First-principles data

NiGe (C2/m, no. 12), XPS Ge 3d signal, reference: germanium, in space group 227 by DFT (r2SCAN) → binding energy with respect to E_F 29.20 eV, core-level shift -0.16 eV, core-level binding energy shift due to initial-state effects 0.23 eV, core-hole screening contribution to the binding energy shift -0.40 eV
Sr2Zn17 (R-3m), Sr 3d core level, reference: strontium, in space group 225 by DFT (r2SCAN) → binding energy with respect to E_F 132.37 eV, core-level shift -1.83 eV, core-level binding energy shift due to initial-state effects -1.92 eV, core-hole screening contribution to the binding energy shift 0.10 eV
Li2BaMg2Si2 (R-3m, no. 166), XPS Ba 3d signal, reference: barium, in space group 229 by DFT (r2SCAN) → binding energy with respect to E_F 780.13 eV, core-level shift -0.37 eV, core-level binding energy shift due to initial-state effects -0.88 eV, core-hole screening contribution to the binding energy shift 0.51 eV
Y3MgO (Pm-3m, no. 221), XPS Y 3d signal, reference: yttrium, in space group 194 by DFT (r2SCAN) → binding energy with respect to E_F 155.90 eV, core-level shift 0.10 eV, core-level binding energy shift due to initial-state effects 0.11 eV, core-hole screening contribution to the binding energy shift -0.01 eV
β-Mn-type Mo3Al2C, XPS Al 2p signal, reference: aluminium, in space group 225 by DFT (r2SCAN) → binding energy with respect to E_F 72.36 eV, core-level shift -0.34 eV, core-level binding energy shift due to initial-state effects -0.71 eV, core-hole screening contribution to the binding energy shift 0.37 eV
Co4Pt (I4/m, no. 87), XPS Co 2p signal, reference: CoTe2, in space group 164 by DFT (r2SCAN) → binding energy with respect to E_F 778.35 eV, core-level shift 0.29 eV, core-level binding energy shift due to initial-state effects 1.03 eV, core-hole screening contribution to the binding energy shift -0.74 eV
ZrAl3-type Pd3In, XPS Pd 3d signal, reference: palladium, in space group 225 by DFT (r2SCAN) → binding energy with respect to E_F 335.59 eV, core-level shift 0.51 eV, core-level binding energy shift due to initial-state effects -0.14 eV, core-hole screening contribution to the binding energy shift 0.64 eV